Computed values

With HSE, we obtain for monoclinic potassium nitrite (KNO2) (space group Cm, no. 8) a unit-cell volume of 152.0 Å³ and a number of formula units Z of 2.
Calculations on rhombohedral BaAl2HfO6 (space group R32, no. 155) with PBE+U yield a unit-cell volume (hexagonal axes, 30 atoms) of 332.3 Å³.
Calculations on orthorhombic Tm3Fe2Ge3 (space group Cmcm, no. 63) with r²SCAN yield a unit-cell volume (Z = 4) of 602.9 Å³ and a volume per atom of 18.84 Å³.
With r²SCAN, we obtain for orthorhombic Mg5HfAu6 (space group Immm, no. 71) a unit-cell volume of 431.5 Å³ and a number of atoms in the cell of 24.
With SevenNet-l3i5 (machine-learned potential), we obtain for trigonal SrZrTeO6 (space group P312, no. 149) a unit-cell volume (9 atoms) of 138.4 Å³.
With r²SCAN, we obtain for hexagonal TaV2ZnC2 (space group P6_3/mmc, no. 194) a unit-cell volume of 141.8 Å³, a number of atoms in the cell of 12 and a volume per atom of 11.82 Å³.
With r²SCAN, we obtain for monoclinic Ti3SnO7 (space group P2_1/m, no. 11) a unit-cell volume of 264.0 Å³ and a number of atoms in the cell of 22.
Calculations on orthorhombic Ba2SiO4 (space group Pnma) with PET-OMAD-S (machine-learned potential) yield a unit-cell volume of 440.0 Å³ and a number of formula units Z of 4.
Calculations on tetragonal Y4AgAl3 (space group I4/mmm, no. 139) with HISS yield a unit-cell volume of 379.8 Å³ and a number of formula units Z of 2.
With HISS, we obtain for monoclinic In2BNP2 (space group Cm, no. 8) a unit-cell volume (12 atoms) of 200.0 Å³.
Calculations on spinel CuTi2S4 with GGA-PBEsol yield a unit-cell volume of 961.0 Å³ and a number of atoms in the cell of 56.
With r²SCAN, we obtain for tetragonal Na2ZnTiO4 (space group I-4, no. 82) a unit-cell volume (16 atoms) of 217.6 Å³.